Calculations on orthorhombic PaS2I (space group Pmmn) with r2SCAN+rVV10 yield a heat capacity Cv at 50 K of 34.4 J/(mol K), a heat capacity Cv at 100 K of 62.4 J/(mol K), a heat capacity Cv at 200 K of 86.4 J/(mol K), a heat capacity Cv at 298 K of 93.2 J/(mol K), a heat capacity Cv at 600 K of 98.0 J/(mol K) and a heat capacity Cv at 1000 K of 99.2 J/(mol K). With r2SCAN, harmonic, we obtain for Nd8Al3N6 (space group P-3m1) an upper-to-lower edge frequency ratio of the lowest phonon band gap (r2SCAN, 1 if no gap) of 1, a zero-point energy (ZPE) calculated with r2SCAN of 41.6 meV/atom and a r2SCAN vibrational entropy at 298 K of 479 J/(mol K). Calculations on trigonal V4Zn2CN (space group P-3m1) with r²SCAN yield a distance to the convex hull of 55 meV/atom, an atomization energy per atom of 4.85 eV atom⁻¹, a density of states at the Fermi level of 0.41 per eV per atom, a γ_bare of 7.68 mJ/(mol K²) and a mass density of 6.40 g/cc. Calculations on tetragonal LaAu2Ga2 (space group P4/nmm) with r²SCAN yield a distance to the convex hull of 0.0 meV/atom, an atomization energy per atom of 4.05 eV atom⁻¹, a density of states at the Fermi level of 0.54 per eV per atom, a γ_bare of 6.35 mJ/(mol K²), a mass density of 10.72 g/cc and a formation enthalpy with spin-orbit coupling of -0.786 eV atom⁻¹.